CoPd2Mn (space group I4/mmm)
functional: r2SCAN
unit-cell volume: 112.4 Å³
number of formula units Z: 2

RhZr2Si (space group Amm2)
functional: r2SCAN
cell volume V: 146.5 Å³
number of formula units Z: 2

CuBiTe (space group Pmn21)
functional: r2SCAN
conventional cell volume: 152.7 Å³
number of atoms in the cell: 6

GaNiW4S8 (space group F-43m)
functional: r2SCAN
unit cell volume (56 atoms): 966.5 Å³
volume per atom: 17.26 Å³

CdBaSbF (space group P4/nmm)
functional: PBEsol
conventional cell volume: 199.7 Å³
number of formula units Z: 2
volume per atom: 24.96 Å³

GaAl3S3Se3 (space group R3)
functional: HSE12s
cell volume (hexagonal axes): 561.9 Å³
number of atoms in the cell: 30

RhV6Si (space group Pm-3)
functional: PET-OMAD-S (machine-learned potential)
cell volume V: 102.5 Å³
number of atoms in the cell: 8

SnCaH (space group P4/nmm)
functional: PBEsol
cell volume V: 117.4 Å³
number of formula units Z: 2

Pt3Rh (space group Pmmm)
functional: r2SCAN
unit cell volume: 59.61 Å³
number of formula units Z: 1
volume per atom: 14.90 Å³

cinnabar HgTe (space group P3121)
functional: PBE
unit cell volume: 202.8 Å³
number of formula units Z: 3

In3YLa2SeS5 (space group Cm)
functional: SevenNet-l3i5 (machine-learned potential)
volume of the conventional unit cell: 699.4 Å³
number of formula units Z: 2
volume per atom: 29.14 Å³

wurtzite CoO (space group P6_3mc)
functional: r2SCAN+U
unit-cell volume (4 atoms): 47.76 Å³

Fr3S2O8 (space group C2/m)
functional: r2SCAN
unit cell volume: 545.5 Å³
number of atoms in the cell: 26

Si3N4 (space group I-42m)
functional: r2SCAN
unit cell volume (14 atoms): 141.4 Å³
volume per atom: 10.10 Å³

AuSrO2 (space group C2/m)
functional: r2SCAN
unit cell volume: 254.2 Å³
number of formula units Z: 4

CdSiAs2 (space group Pna2_1)
functional: r2SCAN
conventional cell volume: 384.2 Å³
number of formula units Z: 4
volume per atom: 24.01 Å³

GaZn2CuTe4 (space group I-42m)
functional: r2SCAN
unit cell volume: 446.9 Å³
number of formula units Z: 2

Ge2B2O5 (space group C2/c)
functional: HSE06
unit-cell volume (36 atoms): 637.2 Å³

AuAgK2S2 (space group Pmma)
functional: r2SCAN
volume of the unit cell (12 atoms): 325.3 Å³
volume per atom: 27.11 Å³

Sm2SrO4 (space group Fd-3m)
functional: r2SCAN
cell volume: 1002 Å³
number of atoms in the cell: 56

ZnCuLiTe2 (space group P-4m2)
functional: HSE06
cell volume: 238.6 Å³
number of formula units Z: 2

ZnGeN2 (space group P3m1)
functional: PET-OMat-S (machine-learned potential)
cell volume: 47.84 Å³
number of formula units Z: 1
volume per atom: 11.96 Å³

Pd3RuSi4 (space group Pm)
functional: vdW-DF-cx
unit cell volume (Z = 1): 115.2 Å³

Al4In3Sb7 (space group R3m)
functional: r2SCAN
cell volume V (hexagonal axes, 42 atoms): 1336 Å³